BiPbSbTe4 in I-4m2
functional: MACE-MPA-0 (machine-learned potential)
unit-cell volume: 505.8 Å³
number of atoms in the cell: 14